Crystal	Symmetry	Theory	Result
KRbU2O6	Fm-3m	DFT-PBEsol	cell volume V 634.7 Å³; number of formula units Z 4
Fe₄IrPdGe₂	P4̄m2	DFT-PBEsol	cell volume V 100.7 Å³; number of formula units Z 1
Mo₆FeRh₃N₂	P2₁	DFT-r2SCAN	cell volume V 310.6 Å³; number of atoms in the cell 24; volume per atom 12.94 Å³
Pd₂PSb₂Cl	P2₁	DFT-r2SCAN	cell volume V 249.1 Å³; number of atoms in the cell 12; volume per atom 20.76 Å³
NdNi₉Si₂	I4₁/amd	DFT-r2SCAN	cell volume V (Z = 4) 582.7 Å³
MoSeTe	P63mc	rVV10	cell volume V (6 atoms) 142.7 Å³; volume per atom 23.78 Å³
PaPtSn	F-43m	DFT-PBEsol	cell volume V 287.5 Å³; number of formula units Z 4
CsLaTiNbO₆	F4̄3m	DFT-PBEsol	cell volume V (Z = 4) 514.5 Å³
BiCu₂O₄	I4₁/a	r2SCAN+U+rVV10	cell volume V 321.2 Å³; number of atoms in the cell 28
ScOBr·H₂O	P2₁/m	r2SCAN+rVV10	cell volume V (Z = 2) 164.6 Å³; volume per atom 13.72 Å³
EuAgF₄	I4₁/amd	DFT-r2SCAN	cell volume V 352.6 Å³; number of formula units Z 4
Ca₂IrCuN₂	Pmmm	DFT-PBEsol	cell volume V (Z = 1) 93.52 Å³
rocksalt lutetium monoselenide	Fm3̄m	DFT-r2SCAN	cell volume V (Z = 4) 176.2 Å³; volume per atom 22.02 Å³
Ti₇SnB₁₂Sb	P3m1	DFT-r2SCAN	cell volume V 226.0 Å³; number of formula units Z 1
Mn2CuPSe	P-6m2	DFT-r2SCAN	cell volume V 83.20 Å³; number of atoms in the cell 5
ZrSn₂O₆	P3̄1m	DFT-HSE06	cell volume V 109.3 Å³; number of formula units Z 1
Li₄SiGeS₆	Cm	DFT (LDA)	cell volume V 445.9 Å³; number of formula units Z 2
ordered Sr₀.₅Ca₀.₅Co₂Ge₂	Cmmm	DFT-HSE06	cell volume V (20 atoms) 329.8 Å³
ScZrCu2	Pm	DFT-r2SCAN	cell volume V 69.40 Å³; number of atoms in the cell 4; volume per atom 17.35 Å³
La₅Ni	Cmcm	DFT-r2SCAN	cell volume V 785.8 Å³; number of atoms in the cell 24
Sc₃AgAl₃Ge₂	P6̄2m	PET-OMAD-S (machine-learned potential)	cell volume V (9 atoms) 159.1 Å³
NbCo₂Al	P4/mmm	SevenNet-0 (machine-learned potential)	cell volume V (4 atoms) 52.45 Å³
iron dinitride	Pnnm	DFT-PBEsol	cell volume V 44.12 Å³; number of formula units Z 2
Pd₃Cu₂	P4/mmm	DFT-r2SCAN	cell volume V 136.0 Å³; number of formula units Z 2; volume per atom 13.60 Å³